First-principles data

ZnO (10-10) with a Ru overlayer by r2SCAN meta-GGA -> areal energy density of the interface 2.78 J/m2
sodium gallium hydride (010) [Cmcm, no. 63] by r2SCAN meta-GGA -> surface energy γ 0.1 J/m2
monocalcium phosphate [P-1, no. 2] by r2SCAN meta-GGA -> compression modulus 50 GPa
YMgPd2Ga2 [P-3m1, no. 164] by r2SCAN meta-GGA -> plasma energy 5.97 eV, RMS Fermi velocity 7.40 ×10⁵ m/s, electrical resistivity times electron MFP 10.8 ×10⁻¹⁶ Ω m², lowest plasma frequency ωp 5.07 eV, maximum Drude plasma frequency 6.37 eV, resistivity–mean free path product along the best axis 9.71 ×10⁻¹⁶ Ω m²
ZrRu6Al5 [Immm] by r2SCAN meta-GGA -> G-modulus 104 GPa, Young's modulus 268 GPa, Poisson's ratio σ 0.29, D_calc 8.25 g/cm³, hydrostatic bulk modulus 214 GPa, Ranganathan–Ostoja-Starzewski anisotropy index 0.04
Na2LiCeI6 [R3, no. 146] by r²SCAN+U -> calculated min. direct gap 2.10 eV
Zn5Se4S [R3m], temperature: 900, carriers: holes, doping: 19 by r2SCAN meta-GGA -> AMSET-calculated p-type mobility at 900 K along the axis with the second-highest mobility 8 cm²/Vs, POP share of the total hole scattering rate at 900 K (pure crystal) 96 %, 1/τ_POP (holes, pure crystal, 900 K) 244.8 per ps, μp from AMSET at 900 K and 10¹⁹ holes/cm³ 5 cm²/Vs, p-type conductivity at p = 10¹⁹ cm⁻³ and 900 K (AMSET) 8 S/cm, AMSET best-axis power factor S²σ at optimal hole doping at 900 K 12.7 μW/(cm K²)
Ag2HfIn [Fm-3m] by r2SCAN meta-GGA -> G-modulus 27 GPa, Young's modulus 74 GPa
Sc8CSe4S3 [R-3m, no. 166] by r2SCAN meta-GGA -> spectral width of the hyperbolic regime 0.03 eV, ⟨ε2^inter⟩ (800–2500 nm) 20
CuPtSe4 [P2/m, no. 10] by r2SCAN meta-GGA -> R at λ = 450 nm 49 %, R at λ = 550 nm 52 %, R at λ = 633 nm 52 %, R at λ = 650 nm 52 %
CdSb2S3Br2 [C2/m, no. 12] by r²SCAN+rVV10 -> volume per atom 26 Å³ per atom
Cs2Si2Te2S3 (111) [P2_13, no. 198] by r²SCAN+rVV10 (remark: may be polar) -> surface energy γ 0.3 J/m2
Sc2GeC [R3m] by HSE06 hybrid DFT (remark: without LO-TO splitting) -> maximum zone-center phonon frequency (no LO-TO splitting) 565 1/cm
MgGeTeO6 [P312, no. 149] by HSE06 hybrid DFT -> calculated min. direct gap 4.80 eV
Ni2Bi3 [R-3c, no. 167] by r²SCAN+rVV10 -> G-modulus 36 GPa, Young's modulus 95 GPa
InGaMoO6 [P4_2nm, no. 102] by HSE06 hybrid DFT -> calculated min. direct gap 2.43 eV, calculated Eg^SOC 2.43 eV
Sr2InSn6 [Immm, no. 71] by r2SCAN meta-GGA -> indium 5s occupation number per atom 1.3, In 5s-band center vs. EF (occupied states) -5.56 eV, indium 5p occupation number per atom 1.8, In 5p-band center vs. EF (occupied states) -3.49 eV, tin 5s occupation number per atom 1.6, Sn 5s-band center vs. EF (occupied states) -7.25 eV
cadmium cyanamide (11-20) [R-3m, no. 166] by r2SCAN meta-GGA -> surface energy γ 0.6 J/m2
La3Zn2 [P4/mmm] by r2SCAN meta-GGA -> dNN(La–Zn) 3.21 Å, La–La nearest-neighbor distance 3.70 Å
melt-quenched amorphous boron-carbon-nitrogen (43 at.% B, 28 at.% C and 29 at.% N, 3.231 g/cm3) by r²SCAN+rVV10 (remark: a learned potential made the glass; the glass is under strong stress) -> high-frequency relative permittivity (ε∞) 7.22, static dielectric constant 11.3
LaBiO2Te [I4mm] by r²SCAN shifted to the HSE06 gap+SOC -> calculated energy difference ΔE (absorption onset minus band gap) 0.24 eV, threshold energy for direct absorption of 10 per micrometer 1.63 eV, α_dir(589 nm) 14 per μm, maximum theoretical PV efficiency for a 0.5-micrometer-thick absorber (direct absorption only) 24.5 %
ZrAu3 (010) [Pmmn, no. 59], outermost layer a half-occupied layer of Au, subsurface ZrAu by r2SCAN meta-GGA -> surface energy γ 1.4 J/m2
Mg3N2 [P63/mmc], at 600 K by r2SCAN meta-GGA -> 50% quantile of the κL-weighted phonon frequency distribution for a 100 nm grain size 164 1/cm, 90% quantile of the κL-weighted phonon frequency distribution for a 100 nm grain size 410 1/cm
Cd2SiGeP3Bi [P1, no. 1] by PBEsol+D3(BJ) -> orientationally averaged effective hole mass (harmonic average) 0.112 m_0